Computed values

According to DFT (r2SCAN), TiW$_{7}$ (113) (P4/mmm, tetragonal) has a vacuum work function of 4.42 eV.